DFT results

CsBaPO4 (Pnma) by DFT (r2SCAN) -> energy above the convex hull 0.0 meV per atom, E_coh 5.35 eV atom⁻¹, ρ 4.98 g/cm3
BaSn2Cl6 (C2/m) by hybrid DFT (HSE06) -> calculated minimum direct band gap 4.00 eV, calculated band gap including spin-orbit coupling 3.92 eV, calculated lowest direct energy gap with spin–orbit effects 3.94 eV
Cr3Pd12Zn (P4/mmm) by DFT (r2SCAN) -> d ln M/d ln V 0.57, bulk modulus under hydrostatic loading 169 GPa
(010)-oriented In1 Nd2 Ni2 surface (Cmmm) by RPBE -> RPBE molecular adsorption energy of N₂ -0.52 eV
SbNbSe4 (C2/m), sheet, 2 layers by r2SCAN+D3(BJ) -> cleavage energy 0.31 J m⁻²
Cd1 Cu2 S3 Se1 Sn1 (Cm), conduction electrons by HSE06 + SOC -> maximum S²σ/τ at room temperature 1.4 ×10¹⁰ W/(m K² s), maximum S²σ/τ at 600 K 3.9 ×10¹⁰ W/(m K² s), maximum S²σ/τ at 900 K 7.8 ×10¹⁰ W/(m K² s)
2H-WTe2 (P63/mmc), interstitial H by r2SCAN+rVV10 with HSE06 band edges -> ZPL (h⁺ capture at q = 0) 0.90 eV, lattice reorganization energy λ (h⁺ capture, initial q = 0) 0.37 eV, PL band maximum ħω_max for radiative capture of a VBM hole in charge state 0 0.53 eV, emission FWHM at room temperature for hole capture in charge state 0 0.33 eV
Ag1 Br6 Ni1 (P1̄) by r2SCAN+U+rVV10 -> average volume per atom 27.9 Å³/atom
a-Ge₀.₂₅As₀.₂₄Te₀.₅₁ by r2SCAN+rVV10 (remark: a learned potential made the glass; this method failed its lab check; its conductivities tend to be low) -> Allen–Feldman (AF) thermal conductivity at room temperature 0.134 W/mK, thermal diffusivity coefficient at room temperature 0.107 mm²/s
Ag6 Bi1 Sn1 (P6̄m2) by DFT (r2SCAN) -> density of states at the Fermi level 0.31 per eV per atom
PbFeNpO6 (P-31c) by r2SCAN+U -> electron effective mass m* 46.00 m0
Hf10Ta2Be4CdSi8Te4 (C2/m) by r2SCAN+rVV10 -> calculated E_gap 0.00 eV
Cr1 S2 (Fd3̄m) by DFT (r2SCAN) -> μ0M 0.45 T, P(EF) 78 %
Pd1 Sc3 Te2 Zr3 (P6̄2m) by DFT (r2SCAN) -> unscreened Drude plasma frequency ħω_p 2.94 eV, lowest unscreened intraband plasma energy over electric-field directions 1.15 eV, lowest bulk plasmon energy 15.81 eV, plasmonic FOM (−Re ε/Im ε) at 633 nm 0.01, fraction of incident sunlight absorbed by an opaque specimen 44 %, fraction of daylight transmitted by a 10-nm-thick film 22 %
Br4 Fe1 Rb2 (P1̄) by hybrid DFT (HSE06) -> max abs(m) in Fe atomic spheres 3.53 μB
Co4 Ge1 Mn3 (I4/mmm), +1.6% biaxial strain in the (100) plane by PET-OMat-S (machine-learned potential) -> average volume per atom 11.8 Å³/atom